formula; space group; functional; remark; result
NaFeI4; I-4; TASK; -; total spin moment 0.00 μB/formula unit
perovskite-type Rh3LaB; -; r2SCAN; the magnetic order is undecided; net moment 0.55 μB/formula unit
InAl2Co5; Cmmm; r2SCAN; another spin order may be lower; net magnetic moment 6.09 μB/formula unit
matlockite-type bismuthyl bromide; -; LDA; -; magnetic moment per formula unit 0.00 μB
AlIr2MnY; I-4m2; BEEF-vdW; not the ground state; magnetic moment per formula unit 3.80 μB
iron orthoniobate (FeNbO4); F222; PBE; -; total spin moment per formula unit 0.00 μB
Li2Fe(CO3)2; P21/c; HSE06; -; total magnetic moment 0.00 μB per formula unit
AlAgK2As2; Ibam; HSE06; -; net magnetic moment 0.00 μB/formula unit
Cr2NbTaHf2N6; C2; PBEsol; another spin order may be lower; net magnetic moment per f.u. 3.95 μ_B
TiSc2SrS6; P21/c; r2SCAN; -; net moment 0.00 μB/formula unit
Mn5OF11; P1; r²SCAN+U; -; net magnetic moment 22.00 μB per formula unit
CuNi3Li2Ge2; R3m; r2SCAN; -; net moment per formula unit 0.00 μB
MnMg3O4; Cmmm; r2SCAN; not the ground state; net moment 5.00 μB/formula unit
CoLiCs2F6; P-3m1; PBE+U; other calculations of this phase find no net moment; net magnetic moment per f.u. 4.0 μ_B
ThLa2N3; P-3m1; PBE; -; net moment 0.00 μB/formula unit
SrMnO3; Pm-3m; r²SCAN+U; -; magnetic moment per formula unit 0.00 μB
VAg5F8; C2; r2SCAN; another spin order may be lower; net magnetic moment per f.u. 2.00 μ_B
CrSi2N4; P63/mmc; r²SCAN+rVV10; -; total spin moment 0.00 μB/formula unit
Pt4YK; R-3m; PBEsol; -; net magnetic moment 0.00 μB per formula unit
NaFeBi2O6; R3; r2SCAN; other calculations of this phase find no net moment; magnetic moment 5.0 μB per formula unit
iron monoboride (FeB); Pnma; revPBE; -; magnetic moment 1.20 μB/formula unit
Sr10O25As6; P-6; r2SCAN; -; net moment 0.00 μB/formula unit
BiBaLi; P4/nmm; r²SCAN+rVV10; -; total spin moment 0.00 μB per formula unit
TiVAl4; I41md; r2SCAN; the magnetic order is undecided; magnetic moment per formula unit 0.00 μB
GaCs2F5; P4/mmm; r²SCAN+rVV10; -; total spin moment 0.00 μB per formula unit
Mo4CrNbN6; P3m1; PBE; "doubtful; another spin order may be lower"; magnetic moment per formula unit 1.27 μB
SnFe2Mn4Si; P-4m2; r2SCAN; -; magnetic moment per formula unit 0.27 μB
GaW7Ta24; Fm-3m; r2SCAN; -; net moment 0.00 μB/formula unit
AuCuCs2Br6; P4/mmm; r²SCAN+rVV10; -; magnetic moment 0.00 μB per formula unit
In2Te2BrCl; Pm; optB86b-vdW; -; total magnetization 0.00 μB per formula unit
CrInO2; C2/m; MS-B86bl; -; total magnetic moment per formula unit 0.00 μB
Al3Fe3S4O4; R3m; PBE; another spin order may be lower; magnetic moment 10.42 μB/formula unit